DFT results

We ran r2SCAN on Ga$_{17}$Al$_{12}$ in I-43m, #217 and found that its plasma frequency is 6.27 eV, its r.m.s. Fermi speed is 7.85 ×10⁵ m/s and its λ × ρ$_{0}$ is 10.9 ×10⁻¹⁶ Ω m². When SrScIn2 in P4/mmm is calculated with r2SCAN, the plasma frequency is 4.21 eV, the r.m.s. Fermi speed is 7.22 ×10⁵ m/s, the λ × ρ$_{0}$ is 21.8 ×10⁻¹⁶ Ω m², the smallest principal plasma frequency is 3.00 eV, the max. plasma freq. is 4.70 eV and the ρλ product along the best axis is 18.3 ×10⁻¹⁶ Ω m². When TiTaNb$_{3}$ in C2/m, #12 is calculated with r2SCAN, the plasma frequency is 5.03 eV, the r.m.s. Fermi speed is 3.51 ×10⁵ m/s, the λ × ρ$_{0}$ is 7.54 ×10⁻¹⁶ Ω m², the smallest principal plasma frequency is 4.40 eV, the max. plasma freq. is 5.76 eV and the ρλ product along the best axis is 6.11 ×10⁻¹⁶ Ω m². We ran r2SCAN on Ti$_{4}$N$_{3}$ in I4/mmm, #139 and found that its plasma frequency is 3.82 eV, its r.m.s. Fermi speed is 3.35 ×10⁵ m/s, its λ × ρ$_{0}$ is 13.2 ×10⁻¹⁶ Ω m², its smallest principal plasma frequency is 3.42 eV, its max. plasma freq. is 4.01 eV and its ρλ product along the best axis is 12.0 ×10⁻¹⁶ Ω m².